First-principles data

At the r²SCAN+U level, CaLaFeSnO6 (space group Pc, monoclinic) shows a largest atom-resolved magnetic moment of 4.01 μB, a saturation magnetization of 0.00 T and an energetic preference for ferromagnetism over the lowest-lying alternative ordering of -20 meV per magnetic atom.
At the DFT (r2SCAN) level, MnTa5N3 (space group Cm, monoclinic) shows a largest atom-resolved magnetic moment of 3.39 μB, a saturation magnetization of 0.00 T, an absolute value of the spin polarization at EF of 0.00 % and an energetic preference for ferromagnetism over the lowest-lying alternative ordering of -20.8 meV per magnetic atom.
At the DFT (r2SCAN) level, Mn2Co4GaGe (space group R-3m, rhombohedral) shows a largest atom-resolved magnetic moment of 3.05 μB, a saturation magnetization of 1.18 T, an absolute value of the spin polarization at EF of 56 % and an energetic preference for ferromagnetism over the lowest-lying alternative ordering of 88 meV per magnetic atom.
According to B3LYP, Zn16PO15 (space group Cm, monoclinic) has a largest atom-resolved magnetic moment of 0.30 μB, a saturation magnetization of 0.00 T and an energetic preference for ferromagnetism over the lowest-lying alternative ordering of -1 meV per magnetic atom.
At the DFT (r2SCAN) level, SrMo2O5 (space group P3m1, trigonal) shows a largest atom-resolved magnetic moment of 0.92 μB, a saturation magnetization of 0.00 T, an absolute value of the spin polarization at EF of 0.00 % and an energetic preference for ferromagnetism over the lowest-lying alternative ordering of -58 meV per magnetic atom.
According to r²SCAN+rVV10, AgCuReCl6 (space group P21) has a largest atom-resolved magnetic moment of 1.69 μB, a saturation magnetization of 0.00 T and an energetic preference for ferromagnetism over the lowest-lying alternative ordering of -21 meV per magnetic atom.
According to DFT (r2SCAN), NbGa4 (space group Im-3m, cubic) has a largest atom-resolved magnetic moment of 0.23 μB, a saturation magnetization of 0.06 T, an absolute value of the spin polarization at EF of 3 % and an energetic preference for ferromagnetism over the lowest-lying alternative ordering of 6 meV per magnetic atom.
At the DFT (r2SCAN) level, Co2Pd11In3S2 (space group I4/mmm) (remark: the magnetic order is undecided) shows a largest atom-resolved magnetic moment of 1.46 μB, a saturation magnetization of 0.00 T, an absolute value of the spin polarization at EF of 0.00 % and an energetic preference for ferromagnetism over the lowest-lying alternative ordering of 0.0 meV per magnetic atom.
According to DFT (r2SCAN), FeSc15O24 (space group R-3, rhombohedral) (remark: the magnetic order is undecided) has a largest atom-resolved magnetic moment of 3.97 μB, a saturation magnetization of 0.12 T and an energetic preference for ferromagnetism over the lowest-lying alternative ordering of 0.0 meV per magnetic atom.
At the r²SCAN+rVV10 level, MnPtAsO6 (space group P-31c, trigonal) shows a largest atom-resolved magnetic moment of 3.36 μB, a saturation magnetization of 0.51 T and an energetic preference for ferromagnetism over the lowest-lying alternative ordering of 1 meV per magnetic atom.
According to r²SCAN+U, MgNiPt3O8 (space group R-3m, rhombohedral) has a largest atom-resolved magnetic moment of 1.73 μB, a saturation magnetization of 0.00 T and an energetic preference for ferromagnetism over the lowest-lying alternative ordering of -5 meV per magnetic atom.
According to DFT (r2SCAN), Li7W5O16 (space group Cm, monoclinic) has a largest atom-resolved magnetic moment of 0.14 μB.
At the r²SCAN+U level, CoBrCl (space group I2_12_12_1, orthorhombic) shows a largest atom-resolved magnetic moment of 2.57 μB, a saturation magnetization of 0.00 T and an energetic preference for ferromagnetism over the lowest-lying alternative ordering of -23 meV per magnetic atom.
At the DFT (r2SCAN) level, LiFe4Ni15 (space group P4/mmm) shows a largest atom-resolved magnetic moment of 3.18 μB, a saturation magnetization of 1.21 T, an absolute value of the spin polarization at EF of 45 % and an energetic preference for ferromagnetism over the lowest-lying alternative ordering of 11 meV per magnetic atom.
According to r²SCAN+U, Ba3Mn2TiO9 (space group R-3m, rhombohedral) has a largest atom-resolved magnetic moment of 2.59 μB, a saturation magnetization of 0.00 T and an energetic preference for ferromagnetism over the lowest-lying alternative ordering of -51.3 meV per magnetic atom.
According to DFT (r2SCAN), cubic Laves phase LuCo2 (space group Fd-3m, cubic) has a largest atom-resolved magnetic moment of 1.51 μB, a saturation magnetization of 0.58 T, an absolute value of the spin polarization at EF of 70 % and an energetic preference for ferromagnetism over the lowest-lying alternative ordering of 62 meV per magnetic atom.